DFT results

Q: What does PBEsol give for sodium copper titanium telluride (Na2Cu2TiTe4) (C2/m)?
A: The volume of the unit cell (18 atoms) is 428.7 Å³.

Q: What does SevenNet-0 (machine-learned potential) give for galaxite (MnAl2O4)?
A: The cell volume V is 573.0 Å³ and the number of formula units Z is 8.